r2SCAN+rVV10 predicts that Ba2ZrS4 (P42/ncm) has a net magnetization of 0.0 μB per atom. r2SCAN+U predicts that NbCrMnO6 (No. 102) has a net magnetization of 0.0 μB per atom.